According to r2SCAN meta-GGA, the (11-23) facet of Mg2Ni3Si [R-3m, no. 166] (non-spin-polarized) has an E_vac − E_F of 4.24 eV.
According to DFT-LDA, the (111) facet of Ca2Pt2Ga [C2/c, no. 15] has an E_vac − E_F of 2.91 eV.
At the r2SCAN meta-GGA level, the (10-11) facet of ErMn2 [P6_3/mmc, no. 194] (Er-terminated, with Er and 2 Mn beneath) shows an E_vac − E_F of 2.72 eV.
According to r2SCAN meta-GGA, the (111) surface of SmCu4Ag [F-43m] (ending in 3 Cu over Ag) has an E_vac − E_F of 4.22 eV.